crystal & symmetry & case & method & remark & highest phonon wavenumber at q = 0 (without LO–TO splitting) [1/cm] \\
\hline
B$_{2}$PAs & I$\bar{4}$2d, no. 122 & -3% uniaxial strain along [110] & r2SCAN & without LO-TO splitting & 813 \\
CsKCd$_{2}$SPo$_{2}$ & Cm, no. 8 & +3.6% biaxial strain in the (001) plane & HSE06 & without LO-TO splitting & 287 \\